First-principles data

PET-OMat-S (machine-learned potential) run on La₂Ni₂In (P4/mbm, no. 127) finished: cell volume = 227.3 Å³, number of formula units Z = 2
rVV10 run on Hf₂NbSe₆ (R3̄, no. 148) finished: cell volume (hexagonal axes) = 663.7 Å³, number of formula units Z = 3, volume per atom = 24.58 Å³
DFT (PBEsol) run on CaRuRhAs₂ (I4̄m2, no. 119) finished: cell volume = 177.1 Å³, number of atoms in the cell = 10, volume per atom = 17.71 Å³
r2SCAN meta-GGA run on NdIr₂ (Fd3̄m, no. 227) finished: cell volume = 447.4 Å³, number of formula units Z = 8
r2SCAN meta-GGA run on PbGe₂Te₃ (Cm, no. 8) finished: cell volume (Z = 2) = 375.0 Å³
r2SCAN meta-GGA run on RbGeO (I4/mmm, no. 139) finished: cell volume = 318.3 Å³, number of formula units Z = 4
r2SCAN meta-GGA run on Li₂ScHfPd₂In₂ (P4̄m2, no. 115) finished: cell volume = 137.7 Å³, number of atoms in the cell = 8
DFT (PBE) run on GeZn₄O₅ (R3m, no. 160) finished: cell volume (hexagonal axes, 30 atoms) = 394.3 Å³, volume per atom = 13.14 Å³
vdW-DF-cx run on Pb₄SSe₂Te (R3m, no. 160) finished: cell volume (hexagonal axes) = 699.0 Å³, number of atoms in the cell = 24
DFT (PBEsol) run on Mn₂NiAl₃ (P4/mmm, no. 123) finished: cell volume = 74.04 Å³, number of atoms in the cell = 6
r2SCAN meta-GGA run on Li₂CrI₄ (C2/m, no. 12) finished: cell volume (14 atoms) = 426.5 Å³
PBE+D3 run on AlB₅As₆ (P6̄2m, no. 189) finished: cell volume = 235.9 Å³, number of formula units Z = 1
SG4 run on CaZnSe₂ (R3̄m, no. 166) finished: cell volume (hexagonal axes) = 259.4 Å³, number of formula units Z = 3
DFT-LDA run on AlBSb2 (Amm2) finished: cell volume = 520.6 Å³, number of formula units Z = 6
rev-vdW-DF2 run on PbSnO₃ (P4mm, no. 99) finished: cell volume (5 atoms) = 69.93 Å³, volume per atom = 13.99 Å³
r2SCAN meta-GGA run on Ce₅Ru₃Al₂ (I2₁3, no. 199) finished: cell volume = 904.4 Å³, number of atoms in the cell = 40
r2SCAN meta-GGA run on La₄NiAg₃ (Pmm2, no. 25) finished: cell volume (8 atoms) = 218.6 Å³, volume per atom = 27.32 Å³
PET-OMat-S (machine-learned potential) run on Ni₃MgO₄ (Pm3̄n, no. 223) finished: cell volume (16 atoms) = 156.3 Å³
r2SCAN meta-GGA run on Mg₅SSeTe₃ (R3m, no. 160) finished: cell volume (hexagonal axes) = 894.9 Å³, number of atoms in the cell = 30, volume per atom = 29.83 Å³
HSEsol run on Sc₂Al (P6₃/mmc, no. 194) finished: cell volume (6 atoms) = 125.0 Å³
PBE+D3(BJ) run on InGa₂PAs₂ (P3m1, no. 156) finished: cell volume = 142.7 Å³, number of formula units Z = 1
PET-MAD-S 1.6+D3(BJ) (machine-learned potential) run on Kr (P6₃/mmc, no. 194) finished: cell volume = 94.08 Å³, number of atoms in the cell = 2, volume per atom = 47.04 Å³
SevenNet-l3i5 (machine-learned potential) run on Pb₂SnNb₃O₉ (P4/mmm, no. 123) finished: cell volume = 208.3 Å³, number of formula units Z = 1, volume per atom = 13.89 Å³
r2SCAN+U run on MnTcBr₆ (P312, no. 149) finished: cell volume (8 atoms) = 247.0 Å³
PET-OMat-S (machine-learned potential) run on InAl2P2As (I-4m2) finished: cell volume (12 atoms) = 281.5 Å³
EAM (force field) run on PtAu (R3̄m, no. 166) finished: cell volume (hexagonal axes) = 102.6 Å³, number of atoms in the cell = 6
r2SCAN meta-GGA run on MnPtBr₆ (R3̄, no. 148) finished: cell volume (hexagonal axes, Z = 3) = 635.2 Å³, volume per atom = 26.46 Å³
r2SCAN meta-GGA run on La₂Sc₂BiSb (I4mm, no. 107) finished: cell volume (Z = 2) = 353.9 Å³
r2SCAN meta-GGA run on Ca₅YMg₆ (Immm, no. 71) finished: cell volume = 734.9 Å³, number of atoms in the cell = 24, volume per atom = 30.62 Å³
r2SCAN meta-GGA run on Hf₄TiTe₄ (I4/m, no. 87) finished: cell volume (18 atoms) = 428.4 Å³
DFT (PBEsol) run on Zr₄PtIn₂Ga (I4mm, no. 107) finished: cell volume (Z = 4) = 627.0 Å³
DFT (PBE) run on YPtSb (F4̄3m, no. 216) finished: cell volume (Z = 4) = 290.2 Å³